compound & symmetry & functional & r²SCAN ΔE$_{ads}$(H) [eV] & OH adsorption energy (r2SCAN) [eV] & ΔE(H*) − ΔE(OH*) computed with r2SCAN [eV] \\
\hline
Ti$_{6}$CN$_{5}$ & C2/m, monoclinic & DFT-r2SCAN & 0.28 & -0.966 & 1.24 \\